Computed values

r²SCAN run on BaNiRuAs2 (space group I-4m2, tetragonal) finished: spin-wave bandwidth = 126 meV
r²SCAN run on Ni5Pt2Sb (space group Fmmm) finished: spin-wave bandwidth = 370 meV